Crystal, Symmetry, Functional, Result
CuIrF6, "P-1, triclinic", DFT (r2SCAN), nearest-neighbour bond length d(Cu–F) 1.91 angstrom; nearest-neighbour bond length d(Ir–F) 1.92 angstrom
FeZn3, P4/mmm, DFT (r2SCAN), shortest Fe–Fe bond length 2.62 angstrom; shortest Zn–Zn bond length 2.62 angstrom
Na5MnS4, Pmmn, DFT (r2SCAN), nearest-neighbour bond length d(Mn–S) 2.32 angstrom; nearest-neighbour bond length d(Na–S) 2.74 angstrom
Cu2(NO3)4·5H2O, "C2/c, monoclinic", r2SCAN+rVV10, nearest-neighbour bond length d(H–O) 0.97 angstrom; nearest-neighbour bond length d(N–O) 1.22 angstrom; nearest-neighbour bond length d(Cu–O) 1.95 angstrom
Y5Al2Sb2, Cmce, r2SCAN+rVV10, shortest Al–Al bond length 2.72 angstrom; nearest-neighbour bond length d(Y–Al) 3.11 angstrom; nearest-neighbour bond length d(Y–Sb) 3.15 angstrom
BaRe2O8, "P-3m1, trigonal", r2SCAN+rVV10, nearest-neighbour bond length d(Re–O) 1.71 angstrom; nearest-neighbour bond length d(Ba–O) 2.66 angstrom
La2Pt4Sn3Sb, "P-4m2, tetragonal", DFT (r2SCAN), nearest-neighbour bond length d(Pt–Sn) 2.62 angstrom; nearest-neighbour bond length d(Pt–Sb) 2.67 angstrom; nearest-neighbour bond length d(La–Pt) 3.43 angstrom
C11H11NO4, "P-1, triclinic", r2SCAN+rVV10, nearest-neighbour bond length d(H–O) 0.98 angstrom; nearest-neighbour bond length d(H–N) 1.05 angstrom; nearest-neighbour bond length d(C–H) 1.08 angstrom; nearest-neighbour bond length d(C–O) 1.24 angstrom; nearest-neighbour bond length d(C–N) 1.33 angstrom; shortest C–C bond length 1.37 angstrom
Sr2NiAgP2, "P-6m2, hexagonal", DFT (r2SCAN), nearest-neighbour bond length d(Ag–P) 2.40 angstrom; nearest-neighbour bond length d(Ni–P) 2.40 angstrom; nearest-neighbour bond length d(Sr–Ni) 3.17 angstrom
2H-NbS2, P63/mmc, r2SCAN+rVV10, nearest-neighbour bond length d(Nb–S) 2.48 angstrom
NiPaSn2S5, "Cmc21, orthorhombic", r2SCAN+rVV10, nearest-neighbour bond length d(Ni–S) 2.25 angstrom; nearest-neighbour bond length d(Pa–S) 2.62 angstrom; nearest-neighbour bond length d(Sn–S) 2.62 angstrom
Ba3Pd4Sb4, "C2/m, monoclinic", r2SCAN+rVV10, nearest-neighbour bond length d(Pd–Sb) 2.64 angstrom; nearest-neighbour bond length d(Ba–Pd) 3.40 angstrom
Zr5ZnAl3, "P63/mcm, hexagonal", DFT (r2SCAN), nearest-neighbour bond length d(Zr–Al) 2.83 angstrom; nearest-neighbour bond length d(Zr–Zn) 2.83 angstrom; shortest Zr–Zr bond length 2.89 angstrom
HoRuSi, "Pnma, orthorhombic", DFT (r2SCAN), nearest-neighbour bond length d(Ru–Si) 2.43 angstrom; nearest-neighbour bond length d(Ho–Ru) 2.91 angstrom
Fe6V12O35, "P1, triclinic", r2SCAN+U, nearest-neighbour bond length d(V–O) 1.64 angstrom; nearest-neighbour bond length d(Fe–O) 1.92 angstrom
Y2RhZn, "Amm2, orthorhombic", DFT (r2SCAN), nearest-neighbour bond length d(Rh–Zn) 2.65 angstrom; nearest-neighbour bond length d(Y–Zn) 2.95 angstrom; nearest-neighbour bond length d(Y–Rh) 2.97 angstrom
LiAg2CuCl6, P1, DFT (r2SCAN), nearest-neighbour bond length d(Cu–Cl) 2.26 angstrom; nearest-neighbour bond length d(Li–Cl) 2.43 angstrom; nearest-neighbour bond length d(Ag–Cl) 2.46 angstrom
Y3NiPd2In3, "P-62m, hexagonal", DFT (r2SCAN), nearest-neighbour bond length d(Ni–In) 2.67 angstrom; nearest-neighbour bond length d(Pd–In) 2.93 angstrom; nearest-neighbour bond length d(Y–Pd) 2.98 angstrom
Al2SbSe4, "P4/nnc, tetragonal", r2SCAN+rVV10, nearest-neighbour bond length d(Al–Se) 2.40 angstrom; nearest-neighbour bond length d(Sb–Se) 2.90 angstrom
C14H8Cl4N2OS, "P-1, triclinic", r2SCAN+rVV10, nearest-neighbour bond length d(C–H) 1.08 angstrom; nearest-neighbour bond length d(C–N) 1.32 angstrom; nearest-neighbour bond length d(C–O) 1.35 angstrom; shortest C–C bond length 1.38 angstrom; nearest-neighbour bond length d(N–S) 1.56 angstrom; nearest-neighbour bond length d(C–Cl) 1.71 angstrom
Rb4SrF6, "R-3c, rhombohedral", DFT (r2SCAN), nearest-neighbour bond length d(Sr–F) 2.39 angstrom; nearest-neighbour bond length d(Rb–F) 2.77 angstrom
K3NiF6, "I4/m, tetragonal", r2SCAN+U, nearest-neighbour bond length d(Ni–F) 1.81 angstrom; nearest-neighbour bond length d(K–F) 2.52 angstrom
PrOF, "R-3m, rhombohedral", DFT (r2SCAN), nearest-neighbour bond length d(Pr–O) 2.39 angstrom; nearest-neighbour bond length d(Pr–F) 2.55 angstrom
Cs2LiInSb2, Ibam, r2SCAN+rVV10, nearest-neighbour bond length d(In–Sb) 2.91 angstrom; nearest-neighbour bond length d(Li–Sb) 3.00 angstrom; nearest-neighbour bond length d(Cs–Sb) 3.81 angstrom